Calculated properties

RbTl2AgBr4 [Cmcm, No. 63]; r²SCAN+rVV10; formation energy from the elements: -1.1 eV per atom
SnPbGe2Si8 [P1, No. 1], -1.2% biaxial strain in the (010) plane; r2SCAN; lowest zone-centre optic mode frequency (negative when imaginary): 59.55 cm⁻¹
SrCoPdGe2 [I-4m2, No. 119]; r2SCAN; largest sphere-integrated spin magnetisation: 1.58 Bohr magnetons
a-Zr-Ta-O (cation ratio Zr:Ta = 57:43); r²SCAN+rVV10 (remark: a learned potential made the glass); density: 6.68 g/cm³
MgB2O4 [Pbcn, No. 60]; r2SCAN; b-axis hole effective mass: 2.2 m_0; hole effective mass along [100]: 6.8 m_0; m_h* along c: 7.8 m_0
Fe4CoSiB2 [I4/mcm, No. 140]; r2SCAN; density: 7.11 g/cm³; energy relative to the most stable decomposition products: 82 meV/atom; cohesive energy (E_coh): 5.28 eV per atom; electronic density of states at the Fermi level N(E_F): 0.73 per eV per atom
ZrO2, Ge migration by the interstitial mechanism, monoclinic, charge 0; CCSD(T) embedded in RPA+ (remark: this method missed its lab check); activation energy for migration in the (1 0 0) plane: 2.76 eV
Cs4SeS5 [Cm, No. 8]; PBEsol; reciprocal of the direction-averaged inverse hole effective mass: 2.628 m_0; polycrystalline shear modulus in the Voigt-Reuss-Hill approximation: 7.28 GPa; E_Hill: 18.49 GPa; polycrystalline Poisson's ratio ν (Hill average): 0.270; longitudinal wave speed c_L in a polycrystal: 2.448 km s⁻¹
RaLaCuTe3 [Cmcm]; r²SCAN+rVV10; V_zz(Cu): -1.04 ×10²¹ V/m²; EFG asymmetry parameter η at the Cu site: 0.06; Cu quadrupolar coupling constant C_Q (absolute value): 5.54 MHz; maximum copper nuclear quadrupole resonance (NQR) frequency: 2.77 MHz
Fm-3m PbSe(110) on P42/nmc ZrO2(100); r²SCAN+rVV10; interfacial work of separation: 0.80 J/m²; smallest cross-interface atomic separation: 2.31 Å; interfacial dipole: 0.65 eV
apatite-type Sr5(PO4)3Br; HSE06; ion-clamped dielectric constant: 2.82; refractive index (RI): 1.68; birefringence magnitude: 0.009; reflectance in the transparent region below the gap: 0.064; high-frequency polarizability α_∞: 28.1 Å³ per formula unit
Ba3MgZn [Cmcm, No. 63]; r2SCAN; unscreened Drude plasma energy: 2.89 eV; minimum unscreened plasma energy over polarizations: 1.95 eV; lowest plasmon energy ħω_pl: 7.65 eV; plasmonic figure of merit −ε′/ε″ at 633 nm: 0.38; solar absorptance α_s (opaque): 42 %; visible light transmittance of a 10 nm film: 41 %